DFT results

Q: What does r2SCAN meta-GGA give for tetragonal CoPd<sub>6</sub>Sb [P4/mmm] (remark: another spin order may be lower)?
A: The total magnetization per formula unit is 3.37 Bohr magnetons.

Task: estimate the r2SCAN meta-GGA result for Pd3Se2S4 [P-1].
Answer: magnetic moment per formula unit 0.00 μB

Task: estimate the r2SCAN meta-GGA result for orthorhombic Ti<sub>3</sub>CBi [Cmcm].
Answer: total magnetization per formula unit 0.00 Bohr magnetons

Task: estimate the r2SCAN meta-GGA result for rhombohedral Ca<sub>4</sub>CoO<sub>5</sub> [R-3m].
Answer: net moment 0.00 μB/formula unit

Task: estimate the r2SCAN+rVV10 result for MnBr2 [P-3m1].
Answer: total spin moment 0.00 μB per formula unit

Task: estimate the r2SCAN+rVV10 result for orthorhombic Bi<sub>2</sub>I [Cmcm].
Answer: total spin moment 0.00 μB per formula unit

Q: What does r2SCAN meta-GGA give for tetragonal TaMn<sub>3</sub>Al<sub>2</sub> [I4/mmm]?
A: The total magnetization is 8.26 μB per formula unit.

Q: What does PBE+D3 give for orthorhombic CuGeO<sub>3</sub> (remark: in its own antiferromagnetic order)?
A: The magnetic moment is 0.00 μB per formula unit.